Calculated properties

HoTiGe [P4/nmm] was studied in r2SCAN meta-GGA, where its elastic constant (C11) equals 151 GPa, its elastic constant (C12) equals 85.5 GPa, its elastic constant (C13) equals 48.3 GPa, its elastic constant (C33) equals 186 GPa, its elastic constant (C44) equals 61.0 GPa and its elastic constant (C66) equals 99.3 GPa.
Within r2SCAN+rVV10, Bi4As2S3 [P-3m1] is found to have an elastic constant (C11) of 110 GPa, an elastic constant (C12) of 29.6 GPa, an elastic constant (C13) of 24.9 GPa, an elastic constant (C33) of 47.9 GPa, an elastic constant (C44) of 27.1 GPa and an elastic constant (C14) of -13.7 GPa.
La2Ir4AlSi3 [P-4m2] was studied in r2SCAN meta-GGA, where its elastic constant (C11) equals 231 GPa, its elastic constant (C12) equals 156 GPa, its elastic constant (C13) equals 127 GPa, its elastic constant (C33) equals 246 GPa, its elastic constant (C44) equals 75.9 GPa and its elastic constant (C66) equals 54.6 GPa.
orthorhombic RbCeNiS3 [Cmcm] was studied in r2SCAN+rVV10, where its elastic constant (C11) equals 99.0 GPa, its elastic constant (C12) equals 20.3 GPa, its elastic constant (C13) equals 9.5 GPa, its elastic constant (C22) equals 37.5 GPa, its elastic constant (C23) equals 17.3 GPa and its elastic constant (C33) equals 118 GPa.
Within r2SCAN+rVV10, C14H9Cu2N5S2 [P-1] is found to have an elastic constant (C44) of 9.3 GPa, an elastic constant (C55) of 10.8 GPa, an elastic constant (C66) of 14.2 GPa, an elastic constant (C14) of -2.7 GPa, an elastic constant (C15) of -10.0 GPa and an elastic constant (C16) of 5.4 GPa.
Within r2SCAN meta-GGA, orthorhombic CaYPdAu [Amm2] is found to have an elastic constant (C44) of 23.0 GPa, an elastic constant (C55) of 33.3 GPa and an elastic constant (C66) of 31.8 GPa.
cubic NiIrZnGa [F-43m] was studied in r2SCAN meta-GGA, where its elastic constant (C11) equals 201 GPa, its elastic constant (C12) equals 201 GPa and its elastic constant (C44) equals 100 GPa.
monoclinic C4H11GaN2S2 [P2_1/c] was studied in r2SCAN+rVV10, where its elastic constant (C46) equals -0.1 GPa.